We ran r2SCAN+U on Sr3NiPtO6 [#167] (absolute temperature 300 K) and found that its κL,a is 2.9 W/m·K, its lattice thermal conductivity along the b axis is 2.9 W/m·K and its κph ∥ c is 3.7 W/m·K.

We ran r2SCAN+U+rVV10 on MnMo2O8 [P-1] (at 300 K) and found that its κL,a is 8.8 W/m·K, its lattice thermal conductivity along the b axis is 15 W/m·K and its κph ∥ c is 4.7 W/m·K.

We ran r2SCAN on Y2Ge2O7 [#96] (absolute temperature 600 K) and found that its κL,a is 2.4 W/m·K, its lattice thermal conductivity along the b axis is 2.4 W/m·K and its κph ∥ c is 2.7 W/m·K.

We ran r2SCAN+rVV10 on Sr5Se4S [I4/mmm] (at 300 K) and found that its phononic part of the thermal conductivity is 10 W/m·K, its lattice thermal conductivity κ_pure of isotopically pure material is 11 W/m·K, its lattice thermal conductivity of a polycrystal with 100 nm grains is 6.4 W/m·K, its lattice thermal diffusivity αL is 7.6 mm²/s, its CV is 1.34 MJ/(m³ K) and its heat-capacity-weighted mean anharmonic linewidth relative to frequency (%) is 0.91.